Calculated properties

At the DFT (PBEsol) level, A15 Ta3Sn shows a cell volume (8 atoms) of 145.8 Å³.
At the PET-OMat-S+D3(BJ) (machine-learned potential) level, rhombohedral Bi2Se3 shows a cell volume (hexagonal axes, Z = 3) of 425.2 Å³ and a volume per atom of 28.35 Å³.
According to DFT (PBEsol), CaMgRh2N2 (P4/mmm) has a cell volume of 84.56 Å³ and a number of atoms in the cell of 6.
At the HSE06 hybrid DFT level, Li2SnTeO6 (Pnn2) shows a cell volume (Z = 2) of 218.0 Å³ and a volume per atom of 10.90 Å³.
According to PET-OMat-S (machine-learned potential), NiFe (Pmmn) has a cell volume of 44.93 Å³ and a number of atoms in the cell of 4.
According to r2SCAN meta-GGA, YSc5N6 (P-3m1) has a cell volume (Z = 1) of 142.9 Å³.
At the HSE06 hybrid DFT level, La3SO3 (R-3) shows a cell volume (hexagonal axes, 42 atoms) of 876.0 Å³.
At the r²SCAN+U level, Li4HfVO6 (C2) shows a cell volume of 223.4 Å³, a number of atoms in the cell of 24 and a volume per atom of 9.310 Å³.
At the r²SCAN+rVV10 level, Cu2HgZn5Al2Te10 (C2) shows a cell volume of 1135 Å³ and a number of formula units Z of 2.
At the rVV10 level, C4H6N6O3 (C2/c) shows a cell volume (Z = 4) of 720.2 Å³.
At the r2SCAN meta-GGA level, BaHg (Pm-3m) shows a cell volume of 72.24 Å³ and a number of atoms in the cell of 2.
At the PET-OMAD-S (machine-learned potential) level, ordered Zr0.5Ti0.5TaSi2 (Pmm2) (remark: doubtful: it relaxed to a cell whose proportions differ from the given one's by over 8%) shows a cell volume of 127.6 Å³, a number of atoms in the cell of 8 and a volume per atom of 15.95 Å³.
According to r²SCAN+SOC, V2Au (C2/m) has a cell volume of 174.5 Å³, a number of formula units Z of 4 and a volume per atom of 14.54 Å³.
According to r2SCAN meta-GGA, ordered Cd0.5Hg0.5Te0.5Se0.5 (Cm) has a cell volume (16 atoms) of 514.0 Å³.
According to r2SCAN meta-GGA, Y2Ru (P-62m) has a cell volume of 214.7 Å³ and a number of atoms in the cell of 9.
At the PET-MAD-S 1.6 (machine-learned potential) level, Ru2Al3 (I4/mmm) shows a cell volume (Z = 2) of 135.7 Å³.